Computed values

* Na2RaPb4 [I4/mmm]: r²SCAN formation energy from the elements -0.37 eV atom⁻¹
* Mn2FeSi [F-43m]: r²SCAN formation energy from the elements -0.22 eV atom⁻¹
* Cu2NiMn3O8 [R-3m]: r²SCAN formation energy from the elements -1.61 eV atom⁻¹
* ordered In0.25Ga0.75P [R3m, rhombohedral]: r²SCAN formation energy from the elements -0.46 eV atom⁻¹
* Ba3BeN2O [P4/mmm]: TPSS (remark: doubtful: it includes the strain energy of another functional's geometry) formation energy from the elements -1.26 eV atom⁻¹
* CoSi2 [Cmce]: r²SCAN formation energy from the elements -0.35 eV atom⁻¹ [lab value: CoSi2 (Fm-3m): formation enthalpy = -24.6 kcal/mol (298 K)]
* UGe2 [Cmmm]: GGA-PBEsol formation energy from the elements -0.24 eV atom⁻¹ [lab value: formation enthalpy = -20.9 kcal/mol (298 K)]
* Rb3Mn2O8 [R-3m, rhombohedral]: r2SCAN+U formation energy from the elements -1.55 eV atom⁻¹
* Mo2Rh [Fd-3m]: GGA-PBEsol formation energy from the elements 0.23 eV atom⁻¹
* WC-type TaC: r²SCAN formation energy from the elements -0.26 eV atom⁻¹ [lab value: TaC (cubic face-centered, Fm-3m): formation enthalpy = -34 kcal/mol]
* LaIr [P63/mmc, hexagonal]: HSE formation energy from the elements -0.79 eV atom⁻¹
* half-Heusler HfCoSb: GGA-PBEsol formation energy from the elements -0.75 eV atom⁻¹
* KMgCrTe3 [P21/m, monoclinic]: r2SCAN+rVV10 formation energy from the elements -0.84 eV atom⁻¹
* Sr3Ir [P6322]: r²SCAN formation energy from the elements -0.17 eV atom⁻¹
* ordered PuI0.5Br1.5 [C2/m, monoclinic]: r2SCAN+rVV10 formation energy from the elements -1.67 eV atom⁻¹
* Ag3AsO4 [Pmn21, orthorhombic]: HSE formation energy from the elements -0.67 eV atom⁻¹ [lab value: Ag3AsO4 (cubic, P-43n): formation enthalpy = -634 kJ/mol (298 K)]
* Mg3W5Ag2 [Pmma, orthorhombic]: r²SCAN formation energy from the elements -0.04 eV atom⁻¹
* Y4CP [C2/c, monoclinic]: r2SCAN+rVV10 formation energy from the elements -0.77 eV atom⁻¹
* HfPdCu [I4mm, tetragonal]: PET-MAD-S 1.6 (machine-learned potential) formation energy from the elements -0.50 eV atom⁻¹
* ScInS2 [P63/mmc, hexagonal]: HSE formation energy from the elements -1.47 eV atom⁻¹
* LaYMgZn [F-43m, cubic]: r²SCAN formation energy from the elements -0.18 eV atom⁻¹
* K2GaAlSn4 [P21, monoclinic]: r²SCAN formation energy from the elements -0.22 eV atom⁻¹
* HoNi4Au [F-43m, cubic]: r²SCAN formation energy from the elements -0.38 eV atom⁻¹
* NbIrAgAl [P42/mmc]: SCAN (remark: doubtful: it includes the strain energy of another functional's geometry) formation energy from the elements -0.29 eV atom⁻¹
* YSc3Te2 [C2/m, monoclinic]: r2SCAN+rVV10 formation energy from the elements -0.94 eV atom⁻¹
* SmTl3 [Pm-3m]: r²SCAN formation energy from the elements -0.37 eV atom⁻¹ [lab value: formation enthalpy = -37.91 kcal/mol (AuCu3 type, 298 K, DTA)]
* Pd7Bi2Se2 [C2/m, monoclinic]: r²SCAN formation energy from the elements -0.22 eV atom⁻¹
* KB6 [Pm-3m]: B3LYP formation energy from the elements -0.08 eV atom⁻¹
* Ba12Pd5O2 [C2/m, monoclinic]: r²SCAN formation energy from the elements -0.85 eV atom⁻¹
* BiSbAs2 [Pm, monoclinic]: r2SCAN+rVV10 formation energy from the elements -0.02 eV atom⁻¹
* YHf2B6 [P6/mmm, hexagonal]: r²SCAN formation energy from the elements -0.91 eV atom⁻¹
* FePtPdCu [I-4m2, tetragonal]: LDA formation energy from the elements -0.12 eV atom⁻¹